{"formula": "LuAgZn₂", "sg": "Fm3̄m", "xc": "PET-OMat-S (machine-learned potential)", "lowest optical phonon at the zone centre (negative if imaginary) [cm⁻¹]": 91.21}
{"formula": "KCuH₂", "sg": "C2/m", "case": "+3% strain applied along the [001] axis", "xc": "DFT-PBEsol", "lowest optical phonon at the zone centre (negative if imaginary) [cm⁻¹]": 64.15, "mean electronic relative permittivity": 4.572, "long-wavelength refractive index (mean over directions)": 2.138}
{"formula": "AlBP₂", "sg": "Pmn2₁", "xc": "DFT-r2SCAN", "lowest optical phonon at the zone centre (negative if imaginary) [cm⁻¹]": 110.7, "mean lattice thermal conductivity at 300 K [W/(m K)]": 68.73, "mean lattice thermal conductivity at 300 K with a single isotope of each element [W/(m K)]": 69.65}
{"formula": "NiPt₃", "sg": "Pm3̄m", "case": "fixed TaPt₃ cell", "xc": "EAM (force field)", "lowest optical phonon at the zone centre (negative if imaginary) [cm⁻¹]": 49.12}
{"formula": "TiPt₂S₂Se₄", "sg": "P3m1", "xc": "rVV10", "lowest optical phonon at the zone centre (negative if imaginary) [cm⁻¹]": 23.99}
{"formula": "MgHgZn₂S₄", "sg": "R3m", "xc": "MACE-MPA-0 (machine-learned potential)", "lowest optical phonon at the zone centre (negative if imaginary) [cm⁻¹]": 35.61}
{"formula": "ordered SrSe₀.₂₅Te₀.₇₅", "sg": "Cmmm", "case": "fixed Ba₄SeTe₃ cell", "xc": "DFT-HSE06", "lowest optical phonon at the zone centre (negative if imaginary) [cm⁻¹]": 46.28}
{"formula": "SnSi₂Ge₃", "sg": "Cm", "xc": "DFT-r2SCAN", "lowest optical phonon at the zone centre (negative if imaginary) [cm⁻¹]": 72.20}